Simulation summary

compound  symmetry  case  functional  result
UBa₃N₄  Fmm2  -  hybrid DFT (HSE06)  computed least direct gap 1.82 eV
CoMnP  Pnma  double counting: fixed, kelvin: 600  PBEsol+DMFT at 600 K with a fixed double counting, paramagnetic  paramagnet's gap by DMFT 0.0 eV; paramagnet's largest lasting local moment along one axis by DMFT 2.7 μB; largest instantaneous local moment along one axis by DMFT 3.07 μB